DFT results

| formula | symmetry | system | method | remark | result |
|---|---|---|---|---|---|
| orthorhombic Ca3La3Sn4 | Amm2 | yttrium at the lanthanum position (site 1 of 2), 1/9 substitution | AM05 | doubtful: it includes the strain energy of another functional's geometry | substitution energy 0.2 eV |
| Fm-3m Pt(111)/Fd-3m LaNi2(111) interface | - | - | r²SCAN+rVV10 | - | shortest distance across 2.48 Å; contact potential 2.37 eV |
| orthorhombic FeTiV | Amm2 | - | DFT-r2SCAN | - | net magnetic moment 0.0 μB per atom |
| orthorhombic AlNOZn | Pmc2_1 | carbon at the oxygen position, equilibrated with the crystal's decomposition phases | r²SCAN with HSE06 band edges | - | formation energy with Fermi level at valence band top (charge -1) 6.98 eV; formation energy with Fermi level at valence band top (charge -2) 10.01 eV |